{"formula": "CsTlUCl6 (cesium thallium uranium chloride)", "sg": "P-31c, #163", "xc": "r²SCAN+U", "nearest-neighbour U–Cl distance [Å]": 2.64, "nearest-neighbour Tl–Cl distance [Å]": 3.26, "nearest-neighbour Cs–Cl distance [Å]": 3.52}
{"formula": "Gd2Ge2OSc2", "sg": "I4/mmm, #139", "xc": "r2SCAN", "nearest-neighbour Sc–O distance [Å]": 2.12, "nearest-neighbour Gd–O distance [Å]": 2.76, "nearest-neighbour Sc–Ge distance [Å]": 2.91}
{"formula": "ScZr2InN (scandium zirconium indium nitride)", "sg": "P4/mmm, #123", "xc": "r2SCAN", "nearest-neighbour Sc–N distance [Å]": 2.23, "nearest-neighbour Zr–N distance [Å]": 2.25, "nearest-neighbour Zr–In distance [Å]": 3.17}
{"formula": "Cs2CrU2S6 (cesium chromium uranium sulfide)", "sg": "C2/m, #12", "xc": "r²SCAN+rVV10", "nearest-neighbour Cr–S distance [Å]": 2.48, "nearest-neighbour U–S distance [Å]": 2.70, "nearest-neighbour Cs–S distance [Å]": 3.46}
{"formula": "Sr4CdZn", "sg": "P4/mmm", "xc": "r2SCAN", "nearest-neighbour Sr–Zn distance [Å]": 3.39, "nearest-neighbour Sr–Cd distance [Å]": 3.47}
{"formula": "NaBaCuF6 (sodium barium copper fluoride)", "sg": "P312, #149", "xc": "r2SCAN", "nearest-neighbour Cu–F distance [Å]": 1.89, "nearest-neighbour Na–F distance [Å]": 2.24, "nearest-neighbour Ba–F distance [Å]": 2.61}
{"formula": "Sc2TiP3 (scandium titanium phosphide)", "sg": "C2/m, #12", "xc": "r2SCAN", "nearest-neighbour Ti–P distance [Å]": 2.54, "nearest-neighbour Sc–P distance [Å]": 2.60}
{"formula": "intermetallic VPd8Al2", "sg": "C2/m, #12", "xc": "r2SCAN", "nearest-neighbour Pd–Al distance [Å]": 2.50, "nearest-neighbour V–Pd distance [Å]": 2.58}